[r2SCAN+rVV10] KAs2Se4 [P-1]: mean K Bader volume = 21.6 Å3, mean As Bader volume = 21.1 Å3, mean Se Bader volume = 30.8 Å3
[HSE06 with spin–orbit coupling] Bi2CaO4 [Imma], n-type carriers: thermopower at 600 K for a doping level of 1e+18 cm⁻³ = -653 μV/K, thermopower at 600 K for a doping level of 1e+19 cm⁻³ = -455 μV/K, thermopower at 600 K for a doping level of 1e+20 cm⁻³ = -263 μV/K, thermopower at 600 K for a doping level of 1e+21 cm⁻³ = -98 μV/K
[r²SCAN] NiHf5Sb3 [P6_3/mcm]: plasma energy = 3.18 eV, square root of the mean-square Fermi velocity = 3.54 ×10⁵ m/s, resistivity–mean free path product (ρλ) = 19.1 ×10⁻¹⁶ Ω m², minimum plasma frequency = 2.33 eV, ωp,max = 4.41 eV, product of resistivity and electron mean free path along the most favourable axis = 10.8 ×10⁻¹⁶ Ω m²
[r²SCAN] LaPtIn [P-62m]: modulus of rigidity (G) = 32 GPa, E-modulus = 85 GPa
[r2SCAN+rVV10 with HSE06 band edges] hexagonal Hf2S(0001) on top of cubic SrTe(100), fit 2 (remark: this method failed a lab check: a barrier's change between two metals on one substrate): electron barrier height = 0.160 eV, hole barrier height = 2.04 eV
[HSE] AlZnSc2 [P4/mmm], +3% biaxial strain in the (110) plane, other dimensions held: near-Fermi-level density of states (DOS, window half-width ≈ 0.2 eV) = 0.444 states/eV per atom, mean Fermi speed = 4.609 10⁵ m/s, E(ε) − E(0) = 20.40 meV/atom, mean in-plane normal stress in the tension-positive convention = 5.302 GPa
[GGA-PBEsol] Sn5GeS2Se2Te2 [Cm] (remark: doubtful: the cell and its end members may not have kept one structure): ΔE_mix vs. Cm Ge3SSeTe and Cm Sn3SSeTe = 12.98 meV/atom
[HSE06 with spin–orbit coupling] Ba3Sb2P [P-62m], free holes: thermopower at 600 K for a doping level of 1e+18 cm⁻³ = 482 μV/K, thermopower at 600 K for a doping level of 1e+19 cm⁻³ = 333 μV/K, thermopower at 600 K for a doping level of 1e+20 cm⁻³ = 155 μV/K, thermopower at 600 K for a doping level of 1e+21 cm⁻³ = 40 μV/K